With r²SCAN, we obtain for SrGa$_{2}$Sb$_{2}$O$_{7}$ (R32, No. 155) an electronic contribution to the dielectric constant of 3.43, an optical index n of 1.85, a linear birefringence of 0.148, a normal-incidence reflectance below the band gap of 0.089, an α$_{el}$ of 21.7 Å³ per formula unit and a highest LO frequency of the IR-active modes of 910 cm⁻¹.
Calculations on a two-dimensional (2D) nanosheet of Al$_{2}$S$_{2}$Se (C2/m, No. 12) (1-layer slab) with rVV10 yield an energy of cleavage of 0.37 J m-2.
With LDA, we obtain for Ni$_{2}$CuSn (Fm$\bar{3}$m, No. 225) (-3% isotropic strain within the (111) plane) an electronic density of states near the Fermi level (within about 0.2 eV) of 0.484 states/eV per atom, a mean magnitude of the group velocity on the Fermi surface of 6.707 10⁵ m/s, a strain energy of 25.34 meV/atom and a mean biaxial stress (tension positive) of -10.86 GPa.
With r²SCAN+rVV10, we obtain for a film of orthorhombic ZnAs(001) on orthorhombic PbZrO$_{3}$(011) a work of separation W$_{sep}$ of 1.06 J m-2, a minimum interfacial distance of 1.91 Å and an interface dipole Δ of 0.366 eV.
Calculations on Ti$_{4}$CdC$_{2}$As (P$\bar{6}$m2, No. 187) with GGA-PBEsol yield an electronic density of states near the Fermi level (within about 0.2 eV) of 0.666 states/eV per atom.
With SCAN+rVV10, we obtain for VTiRh$_{6}$ (P4/mmm, No. 123) (remark: doubtful: it includes the strain energy of another functional's geometry) an E$_{f}$ of -0.60 eV/atom.
Calculations on the (001) surface plane of AgGeSeS$_{2}$ (C2/m, No. 12) (S-terminated, with Ge beneath) with r²SCAN+rVV10 yield a perpendicular relaxation of the outermost sulfur atoms away from the slab's central plane of -0.01 Å.
Calculations on Zn$_{3}$Al$_{2}$Se$_{6}$ (R3, No. 146) with HSE06 yield a calculated E$_{gap}$ of 2.79 eV.